As2SeS2 in P21/c, hydrogen interstitial, at the allowed chemical potentials that minimize its formation energy; r2SCAN+rVV10 with HSE06 band edges; formation energy with Fermi level in mid gap: 0.98 eV
Rb2NaHoF6 in I4/m, Ba on Rb's site, in the growth that favours it most; r2SCAN with HSE06 band edges (remark: further charges may be stable); formation energy with Fermi level in mid gap: -2.37 eV
diamond-cubic Ge in Fd-3m, B on Ge's site, in the growth that favours it most; r2SCAN with HSE06 band edges; formation energy with Fermi level in mid gap: 0.69 eV
Ag2W2O7 in P-1, strontium on the silver site, 2i site at (0.22, 0.83, 0.54), in equilibrium with the host's decomposition products; r2SCAN with HSE06 band edges (remark: further charges may be stable); formation energy with Fermi level in mid gap: 1.36 eV
CuHgSeBr in Pmma, mercury-site vacancy, Wyckoff 2f, x = 0.25, y = 0.5, z = 0.72, chemical potentials from the competing phases the host would decompose into; r2SCAN+rVV10 with HSE06 band edges (remark: further charges may be stable); formation energy with Fermi level in mid gap: 1.07 eV
15R-ZnS in R3m, fluorine on the sulfur site, 3a site, fractional coordinates 0, 0, 0.58, growth limit where the defect forms most readily; r2SCAN with HSE06 band edges; formation energy with Fermi level in mid gap: 1.03 eV
K2Te3 in Pnma, O on Te's site, site 4c at 0.24 0.25 0.79, in the growth that favours it most; r2SCAN+rVV10 with HSE06 band edges (remark: further charges may be stable); formation energy with Fermi level in mid gap: 1.28 eV
Ta9VO25 in I-4, tantalum on the vanadium site, at the allowed chemical potentials that minimize its formation energy; r2SCAN with HSE06 band edges; formation energy with Fermi level in mid gap: 0.09 eV
Mg2SnSiAs4 in I-4, interstitial H, in the growth that favours it most; r2SCAN+rVV10 with HSE06 band edges (remark: further charges may be stable); formation energy with Fermi level in mid gap: 1.65 eV
Tl3BSe3 in P21/m, Se on Tl's site, site 4f at 0.27 0.56 0.67, in the growth that favours it most; r2SCAN+rVV10 with HSE06 band edges (remark: further charges may be stable); formation energy with Fermi level in mid gap: 1.52 eV
Bi2Te3 in C2/m, fluorine on the tellurium site, Wyckoff position 4i (0.43, 0, 0.14), at the chemical potential limit that most favours the defect; r2SCAN+rVV10 with HSE06 band edges; formation energy with Fermi level in mid gap: 0.73 eV
ordered W0.5Mo0.5S2 in P-6m2, rhenium on the tungsten site, at the allowed chemical potentials that minimize its formation energy; r2SCAN+rVV10 with HSE06 band edges; formation energy with Fermi level in mid gap: 0.68 eV
Rb2SrThS4 in P2/m, thorium on the strontium site, at the allowed chemical potentials that minimize its formation energy; r2SCAN+rVV10 with HSE06 band edges (remark: further charges may be stable); formation energy with Fermi level in mid gap: -1.98 eV
BeAs2 in C2/c, sulfur on the arsenic site, Wyckoff position 8f (0.17, 0.06, 0.93), at the chemical potential limit most favorable to the defect; r2SCAN with HSE06 band edges; formation energy with Fermi level in mid gap: 1.92 eV
Fe3Al2Si3 in P-1, aluminum-site vacancy, Wyckoff position 2i (0.41, 0.67, 0.05), at the chemical potential limit that most favours the defect; r2SCAN with HSE06 band edges; formation energy with Fermi level in mid gap: 1.59 eV
KNaSmTaO5 in P4/nmm, hydrogen interstitial, at the allowed chemical potentials that minimize its formation energy; r2SCAN with HSE06 band edges; formation energy with Fermi level in mid gap: 0.84 eV
ordered Mg0.75Zn0.25S in P-43m, thulium on the zinc site, at the allowed chemical potentials that minimize its formation energy; r2SCAN with HSE06 band edges (remark: further charges may be stable); formation energy with Fermi level in mid gap: 0.52 eV
Y2(CN2)3 in R-3c, oxygen on the nitrogen site, reservoirs: phases into which the host would decompose; r2SCAN with HSE06 band edges; formation energy with Fermi level in mid gap: 2.56 eV
ZnBeTe2 in Pmn21, interstitial beryllium, at the allowed chemical potentials that minimize its formation energy; r2SCAN+rVV10 with HSE06 band edges; formation energy with Fermi level in mid gap: 3.47 eV
HP2-SiS2, nitrogen on the sulfur site, crystallographic site 4e at (0.41, 0.14, 0.58), synthesis conditions most favoring the defect; r2SCAN with HSE06 band edges; formation energy with Fermi level in mid gap: 1.80 eV
ordered Mg0.25Hg0.75Se in P-43m, nickel on the magnesium site, at the allowed chemical potentials that minimize its formation energy; r2SCAN+rVV10 with HSE06 band edges; formation energy with Fermi level in mid gap: 0.50 eV
Sc2Se3 in C2/m, arsenic on the selenium site, 8j position, fractional coordinates 0.25, 0.34, 0.76, at the defect's most favourable allowed chemical potentials; r2SCAN with HSE06 band edges; formation energy with Fermi level in mid gap: 1.05 eV
MgCd2S3 in Imm2, cadmium on the magnesium site, at the allowed chemical potentials that minimize its formation energy; r2SCAN with HSE06 band edges; formation energy with Fermi level in mid gap: 0.00 eV
antifluorite Na2Se, hydrogen interstitial, at the allowed chemical potentials that minimize its formation energy; r2SCAN+rVV10 with HSE06 band edges; formation energy with Fermi level in mid gap: 1.69 eV